Computed values

At the r²SCAN level, Al2MoV5 [P-4m2, #115] shows an average V Bader charge of 0.28 e, an average Mo Bader charge of -1.38 e and an average Al Bader charge of -0.01 e.
At the r2SCAN+rVV10 level, C38H38O2 [P-1] shows an energy separation between the two highest valence bands of 0.97 eV.
At the r²SCAN level, SnPtPdBa [R3m, #160] shows a formation energy from the elements of -0.78 eV/atom.
At the r2SCAN with HSE06 band edges level, nitrogen substituting for oxygen (N_O) in GaLaSrO4 [I4mm, #107] (Wyckoff position 4b at (0, 0.5, 0.15), most favourable chemical potential limit for the defect) (remark: further charges may be stable) shows a formation energy (charge +3, Fermi level at VBM) of -1.70 eV, a formation energy (charge +1, Fermi level at VBM) of 1.10 eV, a formation energy (charge 0, Fermi level at VBM) of 2.64 eV and a formation energy (charge -1, Fermi level at VBM) of 4.68 eV.
At the GGA-PBEsol level, GaAlNi4Hf4Sb2 [I-4, #82] shows a calculated band-gap energy of 0.51 eV.
According to r2SCAN + SOC, CaSe2 [I4/mcm, #140] has a valence-band spin-splitting energy of 0.00 meV, a spin-splitting parameter α of the valence band of 0.00 eV Å, a conduction-band spin splitting Δ_c of 0.00 meV and a spin-splitting strength α in the conduction band of 0.00 eV Å.
At the r²SCAN level, Nb6Si5 [Ibam] shows a crystal density of 6.71 g/cm3, an energy above the lowest-energy combination of other phases of 52 meV/atom, a cohesive energy per atom of 6.26 eV/atom and a D(E_F) of 0.51 per eV per atom.
According to r²SCAN, SnMg2ScC [P4/mmm, #123] has an energy width ΔE of the hyperbolic window of 0.00 eV and a ⟨ε_2^inter⟩ (800–2500 nm) of 23.
According to r²SCAN, Rh4Si3As [Pm] has a ⟨ε_2^inter⟩ (800–2500 nm) of 7.7.
At the r2SCAN with HSE06 band edges level, aluminum substituting for tin (Al_Sn) in SnCu2BaS4 [P3_121, #152] (Δμ at the growth limit of lowest defect ΔH_f) shows a formation energy with the Fermi level at midgap of 0.12 eV.
According to r²SCAN, Ga2RhLa2 [C2/m, #12] has a CIELAB lightness L* of 76, a CIE a* of 5, a b* coordinate in CIELAB colour space of 3 and a colour coordinate C* (CIELAB) of 6.
At the r²SCAN level, a-Zr0.76W0.24 (remark: a learned potential made the glass) shows a mass per unit volume of 8.782 g/cm3, a CN_avg of 12.413, a mean nearest-neighbour bond distance of 3.125 Å and a formation energy relative to the pure elements of 0.186 eV/atom.